DFT results

Calculations on Ba2Sb2O7 (Imma) with HSE06 hybrid DFT yield a computed lowest direct bandgap of 3.21 eV and a computed band gap including spin-orbit coupling of 2.86 eV. Calculations on Ni2AgAl3 (P3m1) with AM05 yield a ΔHf of -0.20 eV atom⁻¹. Calculations on V2MoMnB4 (Pmm2) with r2SCAN meta-GGA yield an avg. Bader charge (V) of 1.18 e, an avg. Bader charge (Mo) of 0.61 e, an avg. Bader charge (Mn) of 0.65 e and an avg. Bader charge (B) of -0.90 e. With r2SCAN meta-GGA, we obtain for Nb14BeAl6C7 (P63/m) a ΔHf of -0.55 eV atom⁻¹. Calculations on Rb2PdWS4 (Fddd) with r²SCAN+rVV10 yield a principal EFG component Vzz at the Rb site of -3.68 ×10²¹ V/m², a η of the EFG at Rb of 0.66, a magnitude of e²qQ/h at the Rb site of 11.9 MHz, a position of the highest-frequency peak in the rubidium NQR spectrum of 6.35 MHz, a principal EFG component Vzz at the W site of -17.9 ×10²¹ V/m² and a η of the EFG at W of 0.16. In experiments on BeO (P63mc), the linear thermal expansion coefficient is 8 10⁻⁶/K (ceramic, sintered substrate) and the Grüneisen parameter is 1.27. With r2SCAN meta-GGA, we obtain for BeO (P63/m) (remark: doubtful: two programs disagree under PBEsol) a coefficient of linear expansion at 300 K averaged over the three principal axes of 3.931 ppm/K and a Grüneisen coefficient at a temperature of 300 K of 0.766. With PBE+D3, we obtain for LiSrAlF6 (LiSAF) an elastic stiffness c33 of 98.2 GPa, an elastic stiffness c44 of 43.0 GPa and an elastic stiffness c66 of 31.4 GPa. With r2SCAN meta-GGA, we obtain for the (10-12) surface plane of alpha-quartz-type BAsO4 (O-terminated, with O and BAsO4 beneath, from the bulk band edges) an E_vac − E_CBM of 5.13 eV. With r2SCAN meta-GGA, we obtain for the Ir–O antisite pair in IrO2 (Pa-3) (charge: 0) (remark: ends as another defect, in which an exchanged atom lies far from the site that it was given) a formation energy of a close antisite pair of 7.31 eV. With r2SCAN meta-GGA, we obtain for V3Co4Ga (P4/mmm) an interband part of Im ε(ω) at a photon energy of 3 eV of 29 and an interband part of Im ε(ω) at a photon energy of 5 eV of 7.9. With r²SCAN+SOC, we obtain for electrons in SrGaPO (P63mc) a largest ratio of power factor to scattering time at 300 K of 25 ×10¹⁰ W/(m K² s), a largest ratio of power factor to scattering time at 600 K of 69 ×10¹⁰ W/(m K² s) and a largest ratio of power factor to scattering time at 900 K of 120 ×10¹⁰ W/(m K² s). Calculations on BaSrSi (P4/nmm) with r2SCAN meta-GGA yield a bulk modulus of 27 GPa. Calculations on Chevrel-phase NaMo6Se8 with r2SCAN meta-GGA yield an avg. Bader charge (Na) of 0.88 e, an avg. Bader charge (Mo) of 0.87 e and an avg. Bader charge (Se) of -0.76 e. With r2SCAN meta-GGA, we obtain for Ta3Fe3N (Fd-3m) a size of the spin moment per iron atom with spin-orbit interaction included of 2.64 μ_B and a total spin magnetic moment with spin-orbit coupling of 7.00 μB per formula unit. Calculations on a neutral vacant Pd site (Va(Pd)) in PdS (P-3m1) (in-plane strain: +2% biaxial, plane: (0001), cell size: 36 atoms, μ_Pd at the Pd-rich limit) with DFT (PBEsol) yield a formation energy of 0.34 eV. Calculations on ScSn2 (Cmmm) with r2SCAN meta-GGA yield a width of the hyperbolic frequency range of 0.00 eV and an interband ε2 averaged over 800–2500 nm of 45. With HSE06+SOC, we obtain for free holes in BiAlO3 (R3m) a largest ratio of power factor to scattering time at 300 K of 29 ×10¹⁰ W/(m K² s), a largest ratio of power factor to scattering time at 600 K of 84 ×10¹⁰ W/(m K² s) and a largest ratio of power factor to scattering time at 900 K of 120 ×10¹⁰ W/(m K² s). With r2SCAN meta-GGA, we obtain for AcGa2BO6 (C2/c) a ΔHf of -2.65 eV atom⁻¹. Calculations on CrMnFeGa (I-4m2) with r²SCAN+SOC yield a spin contribution to the magnetization of 0.48 T. Calculations on HgH2F3 (P21/m) with r²SCAN+rVV10 yield an interband part of Im ε(ω) at a photon energy of 0.5 eV of 0.01, an interband part of Im ε(ω) at a photon energy of 0.75 eV of 0.01, an interband part of Im ε(ω) at a photon energy of 1 eV of 0.01, an interband part of Im ε(ω) at a photon energy of 1.25 eV of 0.01, an interband part of Im ε(ω) at a photon energy of 1.5 eV of 0.01 and an interband part of Im ε(ω) at a photon energy of 2 eV of 0.02. Calculations on Sn in place of In at the interface of TiN(001) on InP(001) (0.72×10¹⁴ per cm²) with r2SCAN meta-GGA (remark: the Fermi level reaches a band edge; an idealized interface; this method failed its lab check on Si and Ge) yield a change in electron barrier height upon doping of -0.16 eV. With HSE06+SOC, we obtain for free carriers (electrons) in wurtz-stannite Li2CdSiS4 a largest ratio of power factor to scattering time at 300 K of 3.4 ×10¹⁰ W/(m K² s), a largest ratio of power factor to scattering time at 600 K of 15 ×10¹⁰ W/(m K² s) and a largest ratio of power factor to scattering time at 900 K of 30 ×10¹⁰ W/(m K² s). With r²SCAN with HSE06's shift, we obtain for amorphous Ge35Se65 (remark: a learned potential made the glass; this method failed a lab check: Tauc gap, between like materials) a computed E_Tauc of 1.350 eV. With r2SCAN meta-GGA, we obtain for RbVOBr4 (C2) a r2SCAN Eg w/o SOC of 1.01 eV. With HSE06 hybrid DFT, we obtain for CoNiCuAl2 (P3m1) a computed VBM–CBM gap of 0.00 eV. With r²SCAN+rVV10, we obtain for Tl2ReTcS4 (R-3) a mass density of 7.50 g/cc, a decomposition energy ΔEd (compound minus competing phases) of 0 meV atom⁻¹ and a cohesion energy of 4.57 eV atom⁻¹. Calculations on La2Pd3Ge4Si (P-4m2) with r2SCAN meta-GGA yield a Bader volume averaged over La sites of 21.8 Å³, a Bader volume averaged over Pd sites of 20.3 Å³, a Bader volume averaged over Ge sites of 18.0 Å³ and a Bader volume averaged over Si sites of 18.7 Å³. With r2SCAN meta-GGA, we obtain for Nb4AuSnB2 (P-6m2) a N(EF) of 0.46 per eV per atom. With r²SCAN+rVV10, we obtain for C26H10F8 (P-1) an energy offset between the first and second valence bands of 0.14 eV. Calculations on Ge substituting for S in 2H-WS2 (P63/mmc) (1 in 16) with MACE-MPA-0 (machine-learned potential) (remark: doubtful: it includes the strain energy of another functional's geometry) yield an energy of substitution of 2.75 eV. With r²SCAN+rVV10, we obtain for Rb2Pm2US6 (C2/m) a conduction-band effective mass along a of 12 m_0 and an electron effective mass along [010] of 23 m_0. Calculations on free carriers (electrons) in Ba2Cu2O5 (Pna21) with HSE06+SOC (remark: The electrons are so heavy that they may hop rather than move in bands, which the calculation assumes) yield a largest ratio of power factor to scattering time at 300 K of 8.4 ×10¹⁰ W/(m K² s), a largest ratio of power factor to scattering time at 600 K of 12 ×10¹⁰ W/(m K² s) and a largest ratio of power factor to scattering time at 900 K of 15 ×10¹⁰ W/(m K² s).